## NiAgZn4 (C2/m)
r2SCAN results
mean Bader charge (Ni): -0.32 e
mean Bader charge (Ag): -0.30 e
mean Bader charge (Zn): 0.16 e

## Zr6VRu5 (Immm)
r2SCAN results
mean Bader charge (Zr): 1.45 e
mean Bader charge (V): 0.05 e
mean Bader charge (Ru): -1.75 e

## Hf4RhCu3 (Pmmm)
r2SCAN results
mean Bader charge (Hf): 1.38 e
mean Bader charge (Rh): -1.87 e
mean Bader charge (Cu): -1.22 e

## Rb2Ag(SCN)3 (P21/c)
r2SCAN results
mean Bader charge (Rb): 0.89 e
mean Bader charge (Ag): 0.44 e
mean Bader charge (C): 0.53 e
mean Bader charge (N): -1.41 e
mean Bader charge (S): 0.14 e